DFT results

We ran DFT (PBEsol) on Sr3CaO (space group Pm-3m) and found that its Hill-averaged Poisson ratio is 0.316. We ran vdW-DF-cx on LiVCoAl (space group F-43m) and found that its Hill-averaged Poisson ratio is 0.234, its speed of sound (longitudinal, polycrystalline) is 7.272 km/s, its polycrystalline transverse sound velocity is 4.283 km/s and its θ_D from elastic constants is 621.6 K. When WIr7 (space group Fm-3m) is calculated with DFT (PBEsol), the Hill-averaged Poisson ratio is 0.238, the speed of sound (longitudinal, polycrystalline) is 5.630 km/s, the polycrystalline transverse sound velocity is 3.300 km/s and the θ_D from elastic constants is 449.9 K. We ran vdW-DF2 on Cs2KIrH6 (space group Fm-3m) and found that its Hill-averaged Poisson ratio is 0.276, its speed of sound (longitudinal, polycrystalline) is 3.139 km/s, its polycrystalline transverse sound velocity is 1.746 km/s and its θ_D from elastic constants is 219.9 K. When Sr3CaO4 (space group Pm-3m) is calculated with PBEsol+U, the Hill-averaged Poisson ratio is 0.235, the speed of sound (longitudinal, polycrystalline) is 6.209 km/s, the polycrystalline transverse sound velocity is 3.653 km/s and the θ_D from elastic constants is 477.6 K.